Calculated properties

PBEsol run on ordered CdSe0.75Te0.25 (P3m1) finished: unit cell volume = 236.7 Å³, number of atoms in the cell = 8, volume per atom = 29.58 Å³
r2SCAN run on Zr3TiN (P21/m) finished: unit cell volume = 181.4 Å³, number of atoms in the cell = 10, volume per atom = 18.14 Å³
r2SCAN+U run on Sr2MnUO6 (Fm-3m) finished: unit cell volume (Z = 4) = 579.2 Å³
r2SCAN run on AgCuAl2Se4 (I-4) finished: unit cell volume = 369.1 Å³, number of atoms in the cell = 16
PET-MAD-S 1.6 (machine-learned potential) run on PbFCl-type BaFCl finished: unit cell volume = 140.7 Å³, number of atoms in the cell = 6
r2SCAN+rVV10 run on ThPtSi (I41md) finished: unit cell volume = 253.9 Å³, number of formula units Z = 4, volume per atom = 21.16 Å³
HSE06 run on zinc nitride fluoride (Zn2NF) (Fddd) finished: unit cell volume (Z = 8) = 359.0 Å³
PBE run on FePtNi2 (Pmm2) finished: unit cell volume = 100.2 Å³, number of formula units Z = 2
r2SCAN run on MgPd2Ag (Fm-3m) finished: unit cell volume = 253.5 Å³, number of formula units Z = 4, volume per atom = 15.84 Å³
LDA run on CoPd3 (Cmmm) finished: unit cell volume = 106.8 Å³, number of atoms in the cell = 8, volume per atom = 13.35 Å³
r2SCAN run on Mg3PdAl3Sn2 (P-62m) finished: unit cell volume (9 atoms) = 179.6 Å³
PET-OMat-S (machine-learned potential) run on NaAgGe2H6 (Pm) finished: unit cell volume = 152.3 Å³, number of atoms in the cell = 10
r2SCAN run on CmHfTa3C5 (P21/m) finished: unit cell volume = 244.8 Å³, number of atoms in the cell = 20
SevenNet-l3i5 (machine-learned potential) run on MoFe2ScN (P4/mmm) (remark: not the ground state) finished: unit cell volume = 61.68 Å³, number of formula units Z = 1
PBEsol run on La5YSe4 (I4/m) finished: unit cell volume (20 atoms) = 572.1 Å³
PBEsol run on Ba2Sc2O5 (C2/m) finished: unit cell volume = 290.7 Å³, number of atoms in the cell = 18
r2SCAN run on hexagonal barium aluminate (P63) finished: unit cell volume (Z = 8) = 832.7 Å³
r2SCAN+D4 run on HgZnO2 (P3m1) finished: unit cell volume = 56.42 Å³, number of formula units Z = 1
MACE-MPA-0 (machine-learned potential) run on BaZnPb2 (I4/mmm) finished: unit cell volume (Z = 4) = 499.4 Å³
PBEsol run on Mg3TaNb2N6 (C2/m) finished: unit cell volume (24 atoms) = 247.2 Å³
r2SCAN run on Li3(SO4)F (P4/nmm) finished: unit cell volume = 172.8 Å³, number of atoms in the cell = 18, volume per atom = 9.600 Å³
PBE+D3 run on Se (P3121) finished: unit cell volume = 76.74 Å³, number of atoms in the cell = 3, volume per atom = 25.58 Å³
r2SCAN run on MgSc2SiS6 (R-3) finished: unit cell volume (hexagonal axes) = 586.3 Å³, number of atoms in the cell = 30
r2SCAN run on aluminum vanadate (AlVO4) (P3121) finished: unit cell volume = 279.0 Å³, number of atoms in the cell = 18, volume per atom = 15.50 Å³
r2SCAN run on LuNi (Pm-3m) finished: unit cell volume (Z = 1) = 35.28 Å³, volume per atom = 17.64 Å³
r2SCAN run on Fe3Zn2Ge (P6/mmm) finished: unit cell volume (Z = 1) = 89.22 Å³, volume per atom = 14.87 Å³
PET-OMat-S (machine-learned potential) run on Cd3Se2Te (P3m1) finished: unit cell volume = 191.9 Å³, number of formula units Z = 1
PBE run on TiSiN2O (Cm) finished: unit cell volume = 268.1 Å³, number of formula units Z = 4, volume per atom = 13.40 Å³
r2SCAN+rVV10 run on TlCrTe2 (Fd-3m) finished: unit cell volume = 1775 Å³, number of atoms in the cell = 64, volume per atom = 27.73 Å³
r2SCAN run on RaAu2SnS4 (I222) finished: unit cell volume = 442.6 Å³, number of atoms in the cell = 16, volume per atom = 27.66 Å³
PBEsol run on ZnO2 (Pa-3) finished: unit cell volume (Z = 4) = 116.0 Å³, volume per atom = 9.666 Å³
r2SCAN run on CaCuAs (P63/mmc) finished: unit cell volume (Z = 2) = 119.0 Å³